r2SCAN+rVV10 shifted to the HSE06 gap gives Tb3PmLi4Te8 (space group R-3m, #166) (remark: 4f levels left out) a calculated absorption edge offset above Eg of 1.25 eV, a direct absorption edge (α = 10 μm⁻¹) of 2.75 eV, a direct optical absorption coefficient α at λ = 589 nm of 0.060 per μm and a theoretical maximum power conversion efficiency of a 0.5 μm thick solar cell from direct absorption of 5.7 %.
r2SCAN shifted to the HSE06 gap gives Cu2Li7N3 (space group R-3m, #166) a calculated absorption edge offset above Eg of 0.68 eV, a direct absorption edge (α = 10 μm⁻¹) of 1.94 eV and a theoretical maximum power conversion efficiency of a 0.5 μm thick solar cell from direct absorption of 14.8 %.
r2SCAN+rVV10 shifted to the HSE06 gap gives Cs2GeP2 (space group Ibam, #72) a calculated absorption edge offset above Eg of 0.51 eV, a direct absorption edge (α = 10 μm⁻¹) of 2.61 eV, a direct optical absorption coefficient α at λ = 589 nm of 0.00 per μm and a theoretical maximum power conversion efficiency of a 0.5 μm thick solar cell from direct absorption of 10.6 %.
r2SCAN+U shifted to the HSE06 gap predicts that AmNi4O8 (space group C2/m, #12) has a calculated absorption edge offset above Eg of 0.12 eV, a direct absorption edge (α = 10 μm⁻¹) of 1.89 eV, a direct optical absorption coefficient α at λ = 589 nm of 22 per μm and a theoretical maximum power conversion efficiency of a 0.5 μm thick solar cell from direct absorption of 26.3 %.
r2SCAN+rVV10 shifted to the HSE06 gap predicts that TaCs2I2Cl4 (space group I4/mmm, #139) has a calculated absorption edge offset above Eg of 0.54 eV, a direct absorption edge (α = 10 μm⁻¹) of 1.56 eV, a direct optical absorption coefficient α at λ = 589 nm of 0.00 per μm and a theoretical maximum power conversion efficiency of a 0.5 μm thick solar cell from direct absorption of 7.0 %.
r2SCAN+rVV10 shifted to the HSE06 gap gives PbSe (space group Cmcm) a calculated absorption edge offset above Eg of 0.04 eV, a direct absorption edge (α = 10 μm⁻¹) of 1.84 eV, a direct optical absorption coefficient α at λ = 589 nm of 19 per μm and a theoretical maximum power conversion efficiency of a 0.5 μm thick solar cell from direct absorption of 31.6 %.
r2SCAN+rVV10 shifted to the HSE06 gap predicts that RbSO2Br (space group Pmmn) has a calculated absorption edge offset above Eg of 0.01 eV, a direct absorption edge (α = 10 μm⁻¹) of 2.71 eV, a direct optical absorption coefficient α at λ = 589 nm of 0.00 per μm and a theoretical maximum power conversion efficiency of a 0.5 μm thick solar cell from direct absorption of 8.6 %.
r2SCAN+rVV10 shifted to the HSE06 gap predicts that C12H12ClNO2S3 (space group P-1, #2) has a calculated absorption edge offset above Eg of 0.24 eV, a direct absorption edge (α = 10 μm⁻¹) of 2.86 eV, a direct optical absorption coefficient α at λ = 589 nm of 0.00 per μm and a theoretical maximum power conversion efficiency of a 0.5 μm thick solar cell from direct absorption of 7.1 %.
r2SCAN shifted to the HSE06 gap predicts that NaGeOsO5 (space group C2/c, #15) has a calculated absorption edge offset above Eg of 0.07 eV, a direct absorption edge (α = 10 μm⁻¹) of 2.43 eV, a direct optical absorption coefficient α at λ = 589 nm of 0.00 per μm and a theoretical maximum power conversion efficiency of a 0.5 μm thick solar cell from direct absorption of 14.2 %.
r2SCAN shifted to the HSE06 gap gives CuIrF6 (space group P-1) a calculated absorption edge offset above Eg of 0.05 eV, a direct absorption edge (α = 10 μm⁻¹) of 2.17 eV, a direct optical absorption coefficient α at λ = 589 nm of 0.00 per μm and a theoretical maximum power conversion efficiency of a 0.5 μm thick solar cell from direct absorption of 19.8 %.
r2SCAN+U shifted to the HSE06 gap predicts that AuUP2O8 (space group C2/m, #12) has a calculated absorption edge offset above Eg of 0.09 eV, a direct absorption edge (α = 10 μm⁻¹) of 2.83 eV, a direct optical absorption coefficient α at λ = 589 nm of 0.00 per μm and a theoretical maximum power conversion efficiency of a 0.5 μm thick solar cell from direct absorption of 10.1 %.
r2SCAN+rVV10 shifted to the HSE06 gap predicts that NpCs2I5Br (space group I4mm, #107) has a calculated absorption edge offset above Eg of 0.09 eV, a direct absorption edge (α = 10 μm⁻¹) of 3.01 eV, a direct optical absorption coefficient α at λ = 589 nm of 0.00 per μm and a theoretical maximum power conversion efficiency of a 0.5 μm thick solar cell from direct absorption of 16.0 %.
r2SCAN shifted to the HSE06 gap predicts that K2AgMgF6 (space group P4/mmm) has a calculated absorption edge offset above Eg of 0.01 eV, a direct absorption edge (α = 10 μm⁻¹) of 2.01 eV and a theoretical maximum power conversion efficiency of a 0.5 μm thick solar cell from direct absorption of 22.5 %.
r2SCAN shifted to the HSE06 gap predicts that Fe3Se4S2 (space group Pm, #6) has a calculated absorption edge offset above Eg of 0.30 eV, a direct absorption edge (α = 10 μm⁻¹) of 2.01 eV, a direct optical absorption coefficient α at λ = 589 nm of 14 per μm and a theoretical maximum power conversion efficiency of a 0.5 μm thick solar cell from direct absorption of 21.3 %.
r2SCAN+rVV10 shifted to the HSE06 gap gives Tl2SeS4 (space group C2/m, #12) a calculated absorption edge offset above Eg of 0.51 eV, a direct absorption edge (α = 10 μm⁻¹) of 1.93 eV, a direct optical absorption coefficient α at λ = 589 nm of 27 per μm and a theoretical maximum power conversion efficiency of a 0.5 μm thick solar cell from direct absorption of 18.0 %.
r2SCAN shifted to the HSE06 gap gives Cu3KF8 (space group C2/m, #12) a calculated absorption edge offset above Eg of 0.04 eV, a direct absorption edge (α = 10 μm⁻¹) of 3.07 eV, a direct optical absorption coefficient α at λ = 589 nm of 0.00 per μm and a theoretical maximum power conversion efficiency of a 0.5 μm thick solar cell from direct absorption of 7.4 %.
r2SCAN+rVV10 shifted to the HSE06 gap predicts that AuKSe2 (space group P4/mbm, #127) has a calculated absorption edge offset above Eg of 0.52 eV, a direct absorption edge (α = 10 μm⁻¹) of 2.40 eV, a direct optical absorption coefficient α at λ = 589 nm of 0.97 per μm and a theoretical maximum power conversion efficiency of a 0.5 μm thick solar cell from direct absorption of 15.7 %.
r2SCAN+U shifted to the HSE06 gap predicts that Mn8O21 (space group P-1, #2) has a calculated absorption edge offset above Eg of 0.06 eV, a direct absorption edge (α = 10 μm⁻¹) of 1.67 eV, a direct optical absorption coefficient α at λ = 589 nm of 5.7 per μm and a theoretical maximum power conversion efficiency of a 0.5 μm thick solar cell from direct absorption of 29.7 %.
r2SCAN+rVV10 shifted to the HSE06 gap gives SnBiAgS4 (space group Imma, #74) a calculated absorption edge offset above Eg of 0.91 eV, a direct absorption edge (α = 10 μm⁻¹) of 2.10 eV, a direct optical absorption coefficient α at λ = 589 nm of 10 per μm and a theoretical maximum power conversion efficiency of a 0.5 μm thick solar cell from direct absorption of 10.2 %.
r2SCAN+rVV10 shifted to the HSE06 gap predicts that SnEuI4 (space group P2/m, #10) has a calculated absorption edge offset above Eg of 0.20 eV, a direct absorption edge (α = 10 μm⁻¹) of 4.91 eV, a direct optical absorption coefficient α at λ = 589 nm of 0.00 per μm and a theoretical maximum power conversion efficiency of a 0.5 μm thick solar cell from direct absorption of 6.5 %.
r2SCAN shifted to the HSE06 gap predicts that Cu3O6P (space group Cmc21, #36) has a calculated absorption edge offset above Eg of 0.17 eV, a direct absorption edge (α = 10 μm⁻¹) of 2.70 eV, a direct optical absorption coefficient α at λ = 589 nm of 0.00 per μm and a theoretical maximum power conversion efficiency of a 0.5 μm thick solar cell from direct absorption of 8.9 %.
r2SCAN+rVV10 shifted to the HSE06 gap predicts that RbLiNpSe3 (space group P21/m) has a calculated absorption edge offset above Eg of 0.08 eV, a direct absorption edge (α = 10 μm⁻¹) of 3.12 eV, a direct optical absorption coefficient α at λ = 589 nm of 0.00 per μm and a theoretical maximum power conversion efficiency of a 0.5 μm thick solar cell from direct absorption of 17.6 %.
r2SCAN shifted to the HSE06 gap with spin–orbit coupling predicts that YbI2 (space group P-3m1, #164) has a calculated absorption edge offset above Eg of 0.10 eV, a direct absorption edge (α = 10 μm⁻¹) of 2.66 eV, a direct optical absorption coefficient α at λ = 589 nm of 0.00 per μm and a theoretical maximum power conversion efficiency of a 0.5 μm thick solar cell from direct absorption of 10.0 %.
r2SCAN+rVV10 shifted to the HSE06 gap predicts that Nd2LaNa3Te6 (space group C2/m, #12) (remark: 4f levels left out) has a calculated absorption edge offset above Eg of 0.86 eV, a direct absorption edge (α = 10 μm⁻¹) of 2.75 eV, a direct optical absorption coefficient α at λ = 589 nm of 0.00 per μm and a theoretical maximum power conversion efficiency of a 0.5 μm thick solar cell from direct absorption of 6.0 %.
r2SCAN shifted to the HSE06 gap predicts that Ga4ZnAs4S (space group R3m, #160) has a calculated absorption edge offset above Eg of 0.13 eV, a direct absorption edge (α = 10 μm⁻¹) of 2.76 eV, a direct optical absorption coefficient α at λ = 589 nm of 3.7 per μm and a theoretical maximum power conversion efficiency of a 0.5 μm thick solar cell from direct absorption of 27.9 %.
r2SCAN+rVV10 shifted to the HSE06 gap gives Cd2EuI6 (space group R-3m, #166) a calculated absorption edge offset above Eg of 0.22 eV, a direct absorption edge (α = 10 μm⁻¹) of 5.21 eV, a direct optical absorption coefficient α at λ = 589 nm of 0.00 per μm and a theoretical maximum power conversion efficiency of a 0.5 μm thick solar cell from direct absorption of 13.5 %.
r2SCAN shifted to the HSE06 gap gives K2LiNpS4 (space group P2/m) a calculated absorption edge offset above Eg of 0.21 eV, a direct absorption edge (α = 10 μm⁻¹) of 2.13 eV, a direct optical absorption coefficient α at λ = 589 nm of 2.6 per μm and a theoretical maximum power conversion efficiency of a 0.5 μm thick solar cell from direct absorption of 21.4 %.
r2SCAN+rVV10 shifted to the HSE06 gap predicts that AgCaCl4 (space group I41md, #109) has a calculated absorption edge offset above Eg of 0.39 eV, a direct absorption edge (α = 10 μm⁻¹) of 1.75 eV, a direct optical absorption coefficient α at λ = 589 nm of 34 per μm and a theoretical maximum power conversion efficiency of a 0.5 μm thick solar cell from direct absorption of 20.6 %.
r2SCAN shifted to the HSE06 gap predicts that CuMgH3 (space group Ama2, #40) has a calculated absorption edge offset above Eg of 1.42 eV, a direct absorption edge (α = 10 μm⁻¹) of 4.01 eV, a direct optical absorption coefficient α at λ = 589 nm of 0.00 per μm and a theoretical maximum power conversion efficiency of a 0.5 μm thick solar cell from direct absorption of 1.0 %.
r2SCAN+rVV10 shifted to the HSE06 gap gives Ga2Ca3Sb4 (space group C2/c, #15) a calculated absorption edge offset above Eg of 0.99 eV, a direct absorption edge (α = 10 μm⁻¹) of 1.82 eV, a direct optical absorption coefficient α at λ = 589 nm of 17 per μm and a theoretical maximum power conversion efficiency of a 0.5 μm thick solar cell from direct absorption of 2.6 %.
r2SCAN+rVV10 shifted to the HSE06 gap predicts that RhBa6As2I3 (space group C2/m, #12) has a calculated absorption edge offset above Eg of 0.06 eV, a direct absorption edge (α = 10 μm⁻¹) of 2.22 eV, a direct optical absorption coefficient α at λ = 589 nm of 4.1 per μm and a theoretical maximum power conversion efficiency of a 0.5 μm thick solar cell from direct absorption of 22.1 %.
r2SCAN+U shifted to the HSE06 gap predicts that BaNiReO6 (space group C2) has a calculated absorption edge offset above Eg of 0.20 eV, a direct absorption edge (α = 10 μm⁻¹) of 3.39 eV, a direct optical absorption coefficient α at λ = 589 nm of 0.00 per μm and a theoretical maximum power conversion efficiency of a 0.5 μm thick solar cell from direct absorption of 5.7 %.